First-principles data

Q: What does r2SCAN+rVV10 give for gallium arsenide (GaAs) [P42/mnm, #136]?
A: The conventional cell volume is 189.9 Å³ and the number of formula units Z is 4.

Q: What does CHGNet 0.3.0 (machine-learned potential) give for Si2C3 [I-4m2, #119]?
A: The conventional cell volume is 190.2 Å³ and the number of atoms in the cell is 20.

Q: What does rev-vdW-DF2 give for Os2NBr8 [C2/m]?
A: The conventional cell volume (Z = 2) is 640.6 Å³ and the volume per atom is 29.12 Å³.

Q: What does r2SCANh give for PbMg17Zn18Se18S18 [P3m1, #156]?
A: The conventional cell volume (Z = 1) is 1658 Å³.